{"compound": "cubic BST50", "space_group": "Fm3̄m", "method": "PET-OMAD-S (machine-learned potential)", "unit cell volume (40 atoms) [Å³]": 487.2}
{"compound": "RaGa2Br6", "space_group": "R3", "method": "PET-MAD-S 1.6+D3(BJ) (machine-learned potential)", "unit cell volume (hexagonal axes) [Å³]": 954.6, "number of atoms in the cell": 27}
{"compound": "CsCuIBr6", "space_group": "P1", "method": "r2SCAN+rVV10", "volume of the unit cell (9 atoms) [Å³]": 317.2}
{"compound": "tetragonal Ga₂S₂Te", "space_group": "I4₁md", "method": "AM05", "cell volume [Å³]": 522.1, "number of atoms in the cell": 20, "volume per atom [Å³]": 26.11}
{"compound": "tetragonal LaRe₂Ga₂C", "space_group": "P4/mmm", "method": "r²SCAN", "unit cell volume (6 atoms) [Å³]": 98.76}
{"compound": "tetragonal PbTi₂SnO₆", "space_group": "P4/mmm", "method": "LDA", "unit cell volume (Z = 1) [Å³]": 116.8, "volume per atom [Å³]": 11.68}
{"compound": "rhombohedral Mg₂CdZn₅Se₈", "space_group": "R3m", "method": "CHGNet 0.3.0 (machine-learned potential)", "volume of the conventional unit cell (hexagonal axes) [Å³]": 1210, "number of atoms in the cell": 48, "volume per atom [Å³]": 25.22}
{"compound": "trigonal Mg₂Ga₂Te₂Se₃", "space_group": "P3̄m1", "method": "rev-vdW-DF2", "unit cell volume [Å³]": 236.9, "number of atoms in the cell": 9}
{"compound": "cubic Ra₂LaAsO₆", "space_group": "Fm3̄m", "method": "SOGGA", "volume of the conventional unit cell [Å³]": 599.6, "number of atoms in the cell": 40, "volume per atom [Å³]": 14.99}
{"compound": "Ru2SnPb3", "space_group": "Fmm2", "method": "r²SCAN", "cell volume V [Å³]": 510.1, "number of atoms in the cell": 24}
{"compound": "hexagonal MoCu₃Co₂", "space_group": "P6̄m2", "method": "mBEEF", "cell volume [Å³]": 73.15, "number of atoms in the cell": 6, "volume per atom [Å³]": 12.19}
{"compound": "orthorhombic Lu₂TiNbO₇", "space_group": "Cmcm", "method": "r²SCAN", "conventional cell volume (44 atoms) [Å³]": 531.8}